Simulation summary

Formula & Space group & Functional & Total magnetic moment per atom [μB per atom] \\
\hline
wurtzite-stannite Cu$_2$MnGeSe$_4$ & - & DFT-r2SCAN & 0.00 \\
phenacite-type Li$_2$MoO$_4$ & - & DFT-r2SCAN & 0.00 \\
AlSeCl & Pnma & r2SCAN+rVV10 & 0.00 \\
Rb$_2$TlLu$_3$O$_6$ & C2/m & DFT-r2SCAN & 0.00 \\